Q: What does r2SCAN+rVV10 give for triclinic SnC2N2Se2 [P-1, no. 2] (cell parameters taken from SnC2N2S2)?
A: The lowest ω_opt(Γ) (< 0 if imaginary) is 41.39 cm^-1.

Q: What does r2SCAN+rVV10 give for orthorhombic MgI2·8H2O [Cmce, no. 64]?
A: The ΔE_hull is 3 meV per atom, the E_coh per atom is 3.54 eV atom⁻¹, the crystallographic density Dx is 2.26 g/cm³ and the energy of formation including the spin-orbit interaction is -1.138 eV atom⁻¹.
Experimentally, MgI2(H2O)8 (phase not stated) has a density of 2.098 g/cm³ (calculated X-ray density).

Task: estimate the hybrid DFT (HSE06) result for hexagonal ZnBaSi [P6_3/mmc, no. 194].
Answer: computed band-gap energy 0.0 eV

Task: estimate the PET-OMAD-S (machine-learned potential) result for a substitutional Ta impurity at the Sc site (Ta_Sc) (site 1 of 5) in tetragonal Al3TiSc12 [P4/mmm, no. 123] (1 in every 24 substituted).
Answer: substitution energy E_sub 0.2 eV

Task: estimate the HSE06 with spin–orbit coupling result for the In0.4375Al0.4375Ga0.125As0.9375Sb0.0625/In0.3125Al0.1875Ga0.5As0.5Sb0.5 heterojunction, coherently strained to (001)-oriented InP.
Answer: electron barrier from In0.4375Al0.4375Ga0.125As0.9375Sb0.0625 into In0.3125Al0.1875Ga0.5As0.5Sb0.5 0.122 eV, hole barrier from In0.4375Al0.4375Ga0.125As0.9375Sb0.0625 into In0.3125Al0.1875Ga0.5As0.5Sb0.5 -0.550 eV, computed band gap of In0.4375Al0.4375Ga0.125As0.9375Sb0.0625 1.197 eV and computed band gap of In0.3125Al0.1875Ga0.5As0.5Sb0.5 0.769 eV

Q: What does DFT (r2SCAN) give for the (010) surface of PbPtCl4 [Cmc21]?
A: The surface ionization energy is 6.6 eV.

Task: estimate the SevenNet-l3i5 (machine-learned potential) result for TaRh2Al [I4/mmm].
Answer: C44 93.86 GPa, isotropic Poisson ratio (VRH) 0.342, polycrystalline longitudinal elastic wave velocity vl 5.298 km/s, polycrystalline transverse sound velocity 2.596 km/s and Debye temperature (elastic) 351.6 K

Q: What does DFT (r2SCAN) give for tetragonal Rh4Ru5 [I4/mmm, no. 139]?
A: The atomic volume is 14 Å3/atom.